Hg3Zn3S4Se2 (P3m1); DFT (r2SCAN); lowest optical-branch frequency at the BZ center (negative for an imaginary mode): 18.61 cm⁻¹; mean phonon thermal conductivity κ_ph at a temperature of 300 K: 1.313 W/(m·K); κ_lat ⊥ c at 300 K: 1.672 W/(m·K); κ_l,avg (300 K, no isotope scattering): 1.337 W/(m·K)
Cd3ZnO4 (P-43m), -0.5% biaxial strain in the (110) plane; hybrid DFT (HSE06); lowest optical-branch frequency at the BZ center (negative for an imaginary mode): 82.57 cm⁻¹
NaICl2 (C2/c), -1% biaxial strain in the (001) plane; MACE-MPA-0 (machine-learned potential); lowest optical-branch frequency at the BZ center (negative for an imaginary mode): 34.13 cm⁻¹
Sr2CdSb2 (Cmc21), +1% uniaxial strain along [001], other dimensions held; PET-MAD-S 1.6 (machine-learned potential); lowest optical-branch frequency at the BZ center (negative for an imaginary mode): 50.03 cm⁻¹